DFT results

crystal  space group  case  functional  result
CoSe₅  P2/m, no. 10  -  r2SCAN  absorption of a small sphere in water (400 to 700 nm) 10 μm²/μm³; absorption of a small sphere in water (700 to 1350 nm) 3.7 μm²/μm³
PbCl₂  P2₁/m, no. 11  +0.5% biaxial strain in the (100) plane  PBEsol  energy relative to the unstrained cell 0.144 meV/atom; mean in-plane stress, positive in tension 0.158 GPa